Calculations on Pb4SnS4Se [R-3m] (+1% biaxial strain in the (0001) plane) with PET-MAD-S 1.6 (machine-learned potential) yield a lowest optical-branch frequency at the BZ center (negative for an imaginary mode) of -28.37 1/cm.

Calculations on CuIr2Rh2 [Cm] (external pressure of 10 GPa) with PET-OMAD-S (machine-learned potential) yield a lowest optical-branch frequency at the BZ center (negative for an imaginary mode) of 160.1 1/cm.

Calculations on AgBO2 [C2/m] with PBEsol yield a lowest optical-branch frequency at the BZ center (negative for an imaginary mode) of 91.50 1/cm, a mean electronic dielectric constant ε_∞ of 3.817 and a directionally averaged long-wavelength refractive index of 1.954.

With PBEsol, we obtain for Mo6NbV [P4/mmm] a lowest optical-branch frequency at the BZ center (negative for an imaginary mode) of 152.7 1/cm, a basal-plane resistivity due to electron-phonon scattering at 300 K of 5.795 μΩ-cm, a phonon-limited electrical resistivity ρ_c at 300 K of 5.815 μΩ-cm, an electron-phonon coupling constant λ of 0.305 and an electron MFP at 300 K of 14.10 nm.

Calculations on Pb6STe5 [P-3m1] with LDA yield a lowest optical-branch frequency at the BZ center (negative for an imaginary mode) of 14.76 1/cm.

With PET-MAD-S 1.6 (machine-learned potential), we obtain for CuSn4 [Ccce] (+2% uniaxial strain along [010], other dimensions held) (remark: doubtful) a lowest optical-branch frequency at the BZ center (negative for an imaginary mode) of 29.98 1/cm.

Calculations on manganese metal (Mn) [R-3m] ((0001) biaxial strain, ε = -2%) with PBEsol yield a lowest optical-branch frequency at the BZ center (negative for an imaginary mode) of 148.4 1/cm.

With PET-MAD-S 1.6 (machine-learned potential), we obtain for BiNaSeTe [R3m] a lowest optical-branch frequency at the BZ center (negative for an imaginary mode) of 63.68 1/cm, a lattice thermal conductivity (κ_xx + κ_yy + κ_zz)/3 at 300 K of 1.140 W/(m K), a lattice thermal conductivity perpendicular to the c axis at 300 K of 1.357 W/(m K), a κ_ph ∥ c at 300 K of 0.706 W/(m K) and a Tr(κ_L)/3 at 300 K with zero isotopic mass variance of 1.143 W/(m K).

Calculations on In3Ni2 [Immm] with PBEsol yield a lowest optical-branch frequency at the BZ center (negative for an imaginary mode) of 19.97 1/cm.

With PET-OMat-S (machine-learned potential), we obtain for ordered Mg0.25Cd0.75Te [Pmm2] a lowest optical-branch frequency at the BZ center (negative for an imaginary mode) of 32.05 1/cm.

Calculations on C2N2VZr3 [P-6m2] with PET-OMAD-S (machine-learned potential) yield a lowest optical-branch frequency at the BZ center (negative for an imaginary mode) of 127.7 1/cm.

Calculations on Rh3Sb [Pm-3m] ((001) biaxial strain, ε = +1.2%) with HSE06 yield a lowest optical-branch frequency at the BZ center (negative for an imaginary mode) of 114.9 1/cm.

With HSE06, we obtain for KFe2IO6 [R3] a lowest optical-branch frequency at the BZ center (negative for an imaginary mode) of 94.04 1/cm.

Calculations on GaTi3Zn2 [P4/mmm] ((001) biaxial strain, ε = -0.75%) with HSE06 yield a lowest optical-branch frequency at the BZ center (negative for an imaginary mode) of 103.8 1/cm.

Calculations on Ni5Sc [Cmmm] with PBEsol yield a lowest optical-branch frequency at the BZ center (negative for an imaginary mode) of 147.7 1/cm.

With PET-MAD-S 1.6 (machine-learned potential), we obtain for ordered HgS0.25Se0.5Te0.25 [P2/m] a lowest optical-branch frequency at the BZ center (negative for an imaginary mode) of -107.1 1/cm.

Calculations on B8 barium monoxide ((11-20) biaxial strain, ε = -3%) with rigid-ion Morse (force field) yield a lowest optical-branch frequency at the BZ center (negative for an imaginary mode) of 88.93 1/cm.

Calculations on Mg3Cu2In [P4/mmm] with PBEsol yield a lowest optical-branch frequency at the BZ center (negative for an imaginary mode) of 63.10 1/cm.

With r2SCAN, we obtain for Ag2Cu2LaLuZn6 [Imm2] ((010) biaxial strain, ε = -1.6%) a lowest optical-branch frequency at the BZ center (negative for an imaginary mode) of 54.22 1/cm.

With PBEsol, we obtain for indium vanadate-III (-1.6% [100] uniaxial strain) a lowest optical-branch frequency at the BZ center (negative for an imaginary mode) of 102.0 1/cm, a mean electronic dielectric constant ε_∞ of 4.153 and a directionally averaged long-wavelength refractive index of 2.038.

Calculations on NaIrSe2 [P-3m1] with PBEsol yield a lowest optical-branch frequency at the BZ center (negative for an imaginary mode) of 117.3 1/cm.

With r2SCAN, we obtain for TaNb3Mo4 [Pmmm] (-0.8% uniaxial strain along [010]) a lowest optical-branch frequency at the BZ center (negative for an imaginary mode) of 87.61 1/cm.

Calculations on F6NiRh [R-3] ((0001) biaxial strain, ε = +1.2%) with r2SCAN yield a lowest optical-branch frequency at the BZ center (negative for an imaginary mode) of 145.4 1/cm.

With PBEsol, we obtain for CsF6KPb [P3m1] ((0001) biaxial strain, ε = -2%) a lowest optical-branch frequency at the BZ center (negative for an imaginary mode) of -34.95 1/cm, a mean electronic dielectric constant ε_∞ of 2.422, a directionally averaged long-wavelength refractive index of 1.556 and a n_e − n_o of -0.022.